Simulation summary

1. Mg$_{3}$Zn$_{5}$Ga$_{2}$ (C2/c): r2SCAN N(E$_{F}$) 0.27 per eV per atom
2. K$_{4}$OsO$_{5}$ (C2): r2SCAN electron effective mass 16.00 mₑ